Q: What does r2SCAN+rVV10 give for NiCoMnSe3 in P21/m?
A: The layer thickness between outermost nuclei is 3.28 Å, the layer spacing in the crystal is 6.06 Å and the shortest contact between layers is 3.56 Å.

Q: What does r²SCAN give for Y2TiPt4Ge3 in P-4m2?
A: The states at the Fermi level per eV per atom of its element (Y 4d) is 0.90, the states at the Fermi level per eV per atom of its element (Ti 3d) is 1.38, the states at the Fermi level per eV per atom of its element (Pt 5d) is 0.49, the states at the Fermi level per eV per atom of its element (Ge 4s) is 0.025 and the states at the Fermi level per eV per atom of its element (Ge 4p) is 0.46.

Task: estimate the r²SCAN result for ScHf3N2 in P-3m1, No. 164.
Answer: quadrupole coupling size (Hf) 195 MHz and highest NQR line (Hf) 38.9 MHz

Q: What does r²SCAN give for Na4MgGe2Se6 in C2?
A: The electron Frohlich coupling is 2.16, the electron polaron binding is 59 meV, the electron polaron mass is 1.2 m_e, the hole Frohlich coupling is 2.87, the hole polaron binding is 79 meV and the hole polaron mass is 2.7 m_e.

Q: What does HSE12 give for Cd4SeS3 in Cmmm?
A: The computed band gap is 1.1 eV.

Task: estimate the r2SCAN+U result for LiZn2V3O8 in C2/c.
Answer: hole mass (along b) 4.2 m_e, hole mass (at 13° from a) 4.3 m_e and hole mass (at 13° from the normal to the ab plane) 11 m_e

Q: What does HSE06 give for Ta6FeP2 in P-62m, No. 189?
A: The formation energy is -0.4 eV per atom.

Task: estimate the r2SCAN+rVV10 result for the (10-1) surface of Ba2Cu2ZrS5 in C2/m (remark: about 0.8 eV less on a face of like energy).
Answer: surface semilocal electron affinity 4.33 eV and surface semilocal ionisation energy 4.58 eV

Q: What does PET-OMat-S (machine-learned potential) give for PdCuZn4 in C2/m?
A: The lowest optical phonon at the zone centre (negative if imaginary) is 60.72 cm⁻¹.

Task: estimate the PBEsol result for a (100)-oriented surface of Fe4Pt4Ni in I4/mmm, No. 139 (film thickness 8.1 Å).
Answer: density of states within about 0.2 eV of the Fermi level 1.044 states/eV per atom, spin polarisation near the Fermi level -58.42 % and largest spin moment on one atom 2.981 μB

Task: estimate the r2SCAN+rVV10 result for BaSnSiS4 in P21/m, No. 11.
Answer: formation energy -1.3 eV per atom

Task: estimate the r²SCAN result for Ba2Rh3Sn in R-3m, No. 166.
Answer: states at the Fermi level per eV per atom of its element (Ba 5d) 0.20, states at the Fermi level per eV per atom of its element (Rh 4d) 0.57, states at the Fermi level per eV per atom of its element (Sn 5s) 0.019 and states at the Fermi level per eV per atom of its element (Sn 5p) 0.45

Task: estimate the r²SCAN result for SrRu2O6 in P63/mcm (at 300 K).
Answer: lattice thermal conductivity 7.5 W/(m K), isotopically pure lattice thermal conductivity 7.6 W/(m K), lattice thermal conductivity in 100 nm grains 5.2 W/(m K), lattice thermal diffusivity 3.3 mm²/s, isochoric heat capacity 2.29 MJ/(m³ K) and heat capacity weighted anharmonic linewidth percent of frequency 1.3

Q: What does r²SCAN give for YScAu in P-62m, No. 189?
A: The plasma frequency is 1.87 eV, the rms Fermi velocity is 2.33 ×10⁵ m/s, the resistivity times mean free path is 35.4 ×10⁻¹⁶ Ω m², the lowest plasma frequency is 1.54 eV, the highest plasma frequency is 2.01 eV and the resistivity times mean free path along best axis is 30.7 ×10⁻¹⁶ Ω m².

Q: What does MACE-MPA-0 (machine-learned potential) give for WAs2 in P-6m2, No. 187?
A: The lowest optical phonon at the zone centre (negative if imaginary) is 152.6 cm⁻¹.

Task: estimate the r²SCAN result for the (010) surface of Zr2TaC2 in C2/c (ending in half a plane of Zr over half a plane of Zr and ZrC2).
Answer: surface energy 2.6 J/m²

Task: estimate the r²SCAN result for NiCuIn4 in I4/mcm, No. 140.
Answer: reflectance (450 nm) 67 %, reflectance (550 nm) 65 %, reflectance (633 nm) 69 % and reflectance (650 nm) 69 %

Task: estimate the HSE06 result for a neutral vacant cobalt site (Va_Co) in ZrCoC in P-62m, No. 189 (27 atoms per supercell, pure elements as reference) (remark: doubtful: it includes the strain energy of another functional's geometry).
Answer: formation energy 0.8 eV

Q: What does r2SCAN+D3(BJ) give for TaW3Se8 in Pmm2, No. 25 (-0.8% biaxial strain parallel to (010))?
A: The longest distance from W to its first shell of neighbours is 2.538 Å and the strain normal to the (010) plane is 0.303 %.

Task: estimate the HSE06 result for the complex formed by a titanium atom occupying a gallium lattice site and a carbon atom occupying an oxygen lattice site (Ti_Ga–C_O) in monoclinic Ga2O3 (remark: the host may rearrange around C_O–Ti_Ga(+5); C_O–Ti_Ga(+5) may not be converged).
Answer: metastable transition level above valence band (+5/+4) 1.99 eV and metastable transition level below conduction band (+5/+4) 2.19 eV

Q: What does HISS give for Fr2Na3Cl5 in C2/m, No. 12?
A: The computed band gap is 6.3 eV.

Task: estimate the r2SCAN+U result for CrCmO3 in Pnma, No. 62.
Answer: electrons per atom (filled shells, Cr 3d) 4.1, band centre from the valence band top (filled shells, Cr 3d) -2.37 eV, electrons per atom (filled shells, Cm 6d) 1.2, band centre from the valence band top (filled shells, Cm 6d) -3.79 eV, electrons per atom (filled shells, Cm 5f) 7.1 and band centre from the valence band top (filled shells, Cm 5f) -1.26 eV

Q: What does r²SCAN give for MgPdSi in P21/c?
A: The resistivity times mean free path along worst axis is 23.9 ×10⁻¹⁶ Ω m².

Q: What does r²SCAN give for NbVMn2 in Fm-3m?
A: The unscreened plasma energy of free electrons is 5.31 eV, the lowest plasmon is 9.80 eV, the sunlight absorbed by an opaque piece is 43 %, the daylight through a 10 nm film is 21 % and the mean interband ε2 from 800 to 2500 nm is 29.

Q: What does r2SCAN+rVV10 give for Sn(101) [I41/amd] on WB2(0001) [P63/mmc]?
A: The work of separation is 3.13 J/m², the shortest distance across is 2.83 Å and the contact potential is -0.773 eV.

Task: estimate the DD-r2SCANH result for Ba2AlTaO6 in Fm-3m, No. 225.
Answer: computed smallest direct gap 6.074 eV

Task: estimate the r2SCAN with HSE06 band edges result for a vacant oxygen site (Va_O) in BaTa6O16 in Amm2, No. 38 (2a site at x = 0, y = 0, z = 0.19, growth conditions giving the lowest defect formation energy) (remark: further charges may be stable; By its imaginary polar vibration the perfect crystal would distort at 0 K, and these numbers are for the undistorted form).
Answer: formation energy with Fermi level at valence band top (charge +2) -4.73 eV

Q: What does HSE06 give for RbGeVBr6 in P312, No. 149?
A: The computed least direct gap is 1.67 eV.

Task: estimate the r2SCAN+SOC result for LaIr2O6 in P-31m, No. 162.
Answer: orbital moments (spins along c, Ir) 0.138 μB and orbital moments (spins along [1 −1 0], Ir) 0.198 μB

Q: What does PBEsol give for Co3IrN in Pm-3m, No. 221?
A: The formation energy is 0.1 eV per atom.

Task: estimate the r²SCAN result for Ag2ZrTeO6 in R-3, No. 148.
Answer: rms displacement at 298 K (Ag, c) 0.120 Å, rms displacement at 298 K (Ag, perpendicular to c) 0.091 Å, rms displacement at 298 K (Zr, c) 0.060 Å, rms displacement at 298 K (Zr, perpendicular to c) 0.059 Å, rms displacement at 298 K (Te, c) 0.052 Å and rms displacement at 298 K (Te, perpendicular to c) 0.051 Å

Task: estimate the r2SCAN shifted to the HSE06 gap result for K3PaGe2O8 in P-3m1.
Answer: onset of direct absorption at 1 per μm 4.77 eV, computed onset above band gap 0.57 eV, onset of direct absorption at 10 per μm 5.34 eV, direct absorption at 589 nm 0.00 per μm and efficiency of an ideal solar cell 0.5 μm thick by direct absorption 0.0 %